Computed values

[r2SCAN meta-GGA] rhombohedral Be9N (space group R-3m, no. 166): net moment = 0.00 μB per atom
[r2SCAN meta-GGA] monoclinic MnCrO(AsO4) (space group C2/c, no. 15): density = 4.59 g/cm³, energy above competing phases = 62 meV/atom, cohesive energy = 4.82 eV/atom
[HSE06 hybrid DFT] trigonal Cs2Bi2Ga2O7 (space group P-3m1, no. 164): calculated least direct gap = 4.72 eV
[DFT (PBEsol)] hexagonal MoB (molybdenum monoboride) (space group P-6m2, no. 187): lowest optical phonon at the zone centre (negative if imaginary) = 451.6 cm⁻¹
[MS2] B2NP (space group P-4m2), -1.5% biaxial strain in the (001) plane: mean electron mass = 0.46 electron masses
[DFT (PBEsol)] half-Heusler LiAlSi, at 5 GPa: calculated band gap = 0.00 eV
[r2SCAN meta-GGA] triclinic K8Cu2Mo3O16 (space group P1, no. 1): calculated least direct gap = 1.77 eV
[PET-OMAD-S (machine-learned potential)] tetragonal HfZr2N3 (space group I4/mmm, no. 139): volume = 11.6 Å³ per atom
[r²SCAN+D4] orthorhombic PSBr (space group Ama2, no. 40): density = 2.73 g/cm³, energy above competing phases = 34 meV/atom
[r2SCAN meta-GGA] trigonal CaMn2Sb2 (space group P-3m1, no. 164): density = 4.95 g/cm³, cohesive energy = 3.37 eV/atom
[r2SCAN meta-GGA] TaNbSn (space group Pnma): density = 11.44 g/cm³, states at Fermi level = 0.461 per eV per atom
[r2SCAN meta-GGA] rhombohedral RbScSe2 (space group R-3m, no. 166): static permittivity = 13.5